With G0W0@r2SCAN, we obtain for LiInSiO4 (space group Pnma) a computed G₀W₀ quasiparticle band gap of 6.24 eV.